crystal & symmetry & system & functional & remark & result \\
\hline
InCs$_2$Br$_4$Cl & No. 107 & - & r2SCAN & - & lattice parameter a 7.968 Å; c lattice constant 10.26 Å; density 3.752 g cm⁻³; average nearest-neighbour interatomic distance 2.867 Å \\
HfZrTa$_2$Ge$_2$ (hafnium zirconium tantalum germanide) & No. 107 & - & r2SCAN+SOC & - & electronic DOS in a window of about ±0.4 eV centered on the Fermi energy 0.450 states/eV per atom \\
intermetallic Au$_3$Sn$_2$Bi$_2$ & No. 12 & - & r2SCAN+rVV10 & - & Au–Sn nearest-neighbor distance 2.79 Å; Au–Bi nearest-neighbor distance 2.84 Å \\
intermetallic Ti$_6$NbCo$_5$ & No. 71 & - & r2SCAN + SOC & - & total spin magnetisation (μ₀M_spin) 0.18 T \\
Ca$_3$SnBr$_8$ (calcium tin bromide) & No. 166 & - & r2SCAN + SOC & - & valence-band spin-splitting energy 0.00 meV; VB spin-splitting coefficient α 0.00 eV Å; spin-orbit-induced spin splitting in the conduction band 0.00 meV; spin-splitting strength α in the conduction band 0.00 eV Å \\
NaAuC$_2$ (sodium gold carbide) & No. 123 & - & r2SCAN & - & Bader partial charge averaged over Na sites 0.88 e; Bader partial charge averaged over Au sites 0.17 e; Bader partial charge averaged over C sites -0.53 e \\
Si$_5$C & No. 10 & neutral missing Si atom (site 1 of 5), 24-atom host supercell, Si-rich regime & TM & doubtful: it includes the strain energy of another functional's geometry & formation energy E$_f$ 1.6 eV \\
tetragonal MnGa (101)/rhombohedral PtCoO$_2$ (01-12) & - & - & r2SCAN+rVV10 & - & W$_{sep}$ 2.35 J/m^2; shortest interatomic distance across the interface 1.93 Å; work function difference (MnGa minus PtCoO$_2$) -0.48 eV \\
Yb2O2Se & P-3m1 & - & r2SCAN & - & Re ε$_r$ at 633 nm wavelength 3.7; Im(ε) at 633 nm 1.1 \\
Ti2Fe2Co2InAl & P-4m2 & - & r2SCAN & - & V/N 13 Å³/atom \\
monoclinic InGa$_3$N$_4$ (010) [wurtzite (11-20)] with an orthorhombic ZnGeN$_2$ (010) overlayer & - & - & r2SCAN+rVV10 with HSE06 band edges & - & VBO (ZnGeN$_2$ relative to InGa$_3$N$_4$) -0.42 eV; CBO (ZnGeN$_2$ relative to InGa$_3$N$_4$) 0.66 eV \\
Na$_3$CaFe$_2$P$_3$O$_{12}$ & No. 2 & - & r2SCAN+U & without LO-TO splitting & highest optical phonon frequency at Γ 1149 cm-1 \\
Ta2Ni3S8 & Pbam & Ni 2p3/2 core level & HSE06 & - & binding energy relative to the valence band maximum 851.09 eV \\
intermetallic BaSr$_6$Ir & No. 15 & - & r2SCAN & - & net spin moment 0.1 μ_B/atom \\
Sn$_5$TeS$_4$ & No. 12 & holes in the valence band & HSE06 + SOC & - & thermopower at 900 K for a doping level of 1e+18 cm⁻³ 16 uV/K; thermopower at 900 K for a doping level of 1e+19 cm⁻³ 49 uV/K; thermopower at 900 K for a doping level of 1e+20 cm⁻³ 121 uV/K \\
intermetallic Rh$_2$Ir$_2$Cu & No. 164 & - & r2SCAN & - & unscreened plasma frequency 6.83 eV; v$_F$,rms 4.12 ×10⁵ m/s; ρλ 5.07 ×10⁻¹⁶ Ω m²; minimum plasma frequency 5.00 eV; ω$_p$,max 7.58 eV; ρλ product along the best axis 4.37 ×10⁻¹⁶ Ω m² \\
Ca$_4$InSnN$_2$ (calcium indium tin nitride) & No. 38 & - & r2SCAN & - & B$_0$ 53 GPa \\
VRh$_6$Ge (vanadium rhodium germanide) & No. 123 & - & r2SCAN & - & electric field gradient V$_{zz}$ at V -2.17 ×10²¹ V/m²; electric field gradient asymmetry η at the vanadium nucleus 0.00; V NQCC (absolute value) 2.73 MHz; highest V NQR frequency 0.586 MHz; electric field gradient V$_{zz}$ at Ge 0.43 ×10²¹ V/m²; electric field gradient asymmetry η at the germanium nucleus 0.00 \\
intermetallic Ba$_2$AgAl$_7$ & No. 115 & - & r2SCAN & - & imaginary part of the interband dielectric function at 0.5 eV 45; imaginary part of the interband dielectric function at 0.75 eV 33; imaginary part of the interband dielectric function at 1 eV 28; imaginary part of the interband dielectric function at 1.25 eV 22; imaginary part of the interband dielectric function at 1.5 eV 21; imaginary part of the interband dielectric function at 2 eV 29 \\
Cs$_2$CaPu$_3$O$_{12}$ (cesium calcium plutonium oxide) & No. 2 & - & HSE06 & - & calculated bandgap 2.5 eV \\
Zr$_2$GeAs & No. 166 & - & r2SCAN & - & imaginary part of the interband dielectric function at 3 eV 14; imaginary part of the interband dielectric function at 5 eV 10 \\
Li$_4$Pt$_3$Si (lithium platinum silicide) & No. 155 & - & r2SCAN & - & DOS at E$_F$ 0.27 per eV per atom \\
Tl$_2$RhF$_8$ (thallium rhodium fluoride) & No. 12 & - & r2SCAN & - & volume-normalised absorption cross-section of a small spherical particle in water over 400–700 nm 15 μm²/μm³; volume-normalised absorption cross-section of a small spherical particle in water over 700–1350 nm 10 μm²/μm³ \\
magnesium tungstate (MgWO$_4$) & No. 13 & CB electrons & r2SCAN + SOC & - & thermopower at 300 K for a doping level of 1e+18 cm⁻³ -653 uV/K; thermopower at 300 K for a doping level of 1e+19 cm⁻³ -455 uV/K; thermopower at 300 K for a doping level of 1e+20 cm⁻³ -262 uV/K; thermopower at 300 K for a doping level of 1e+21 cm⁻³ -101 uV/K \\